Formula, Space group, Functional, Result, lab value
PbTl₂KCl₅, Cmc2₁, r2SCAN+rVV10, energy above hull (E_hull) 74 meV atom⁻¹; cohesion energy 3.17 eV/atom; calculated density 4.80 g/cm^3; ΔEf with SOC -1.396 eV/atom, -
C₂₀H₂₄Cl₂N₈Ru, I4, r2SCAN+rVV10, energy above hull (E_hull) 194 meV atom⁻¹; cohesion energy 4.79 eV/atom; calculated density 1.67 g/cm^3, -
HgLaFrTe₃, Cmcm, r2SCAN+rVV10, energy above hull (E_hull) 0.0 meV atom⁻¹; calculated density 6.57 g/cm^3; ΔEf with SOC -1.250 eV/atom, -
Rb3GdP2S8, P21, r2SCAN+rVV10, energy above hull (E_hull) 0.0 meV atom⁻¹; cohesion energy 4.01 eV/atom; calculated density 3.31 g/cm^3, -
Sn₂SrCs₂Se₄, C2/m, r2SCAN+rVV10, energy above hull (E_hull) 11 meV atom⁻¹; cohesion energy 3.63 eV/atom; calculated density 4.87 g/cm^3; ΔEf with SOC -1.270 eV/atom, -
Rb₆O, P6₃/m, r2SCAN meta-GGA, energy above hull (E_hull) 0.0 meV atom⁻¹; cohesion energy 1.53 eV/atom; calculated density 1.82 g/cm^3, -
IrYbF₆, Fm3̄m, r2SCAN meta-GGA, energy above hull (E_hull) 60 meV atom⁻¹; cohesion energy 4.58 eV/atom; calculated density 5.61 g/cm^3; ΔEf with SOC -2.809 eV/atom, -
NiCO3, Pna21, r2SCAN+U, energy above hull (E_hull) 125 meV atom⁻¹; calculated density 3.94 g/cm^3, "NiCO3 (gaspeite, R-3c): density 4.388 g/cm³"
Mg3Ge6Sb8, P4332, r2SCAN+rVV10, energy above hull (E_hull) 56 meV atom⁻¹; cohesion energy 3.16 eV/atom; calculated density 4.89 g/cm^3; ΔEf with SOC -0.088 eV/atom, -
MoWPuNaO₈, I4̄, r2SCAN+U, energy above hull (E_hull) 2 meV atom⁻¹; calculated density 7.01 g/cm^3, -
BiCa₂Ba₂AsO, I4mm, r2SCAN+rVV10, energy above hull (E_hull) 13 meV atom⁻¹; cohesion energy 4.37 eV/atom; calculated density 5.39 g/cm^3; ΔEf with SOC -1.883 eV/atom, -
NpNaRb₂S₄, P2/m, r2SCAN+rVV10, energy above hull (E_hull) 62 meV atom⁻¹; cohesion energy 4.02 eV/atom; calculated density 4.27 g/cm^3; ΔEf with SOC -1.526 eV/atom, -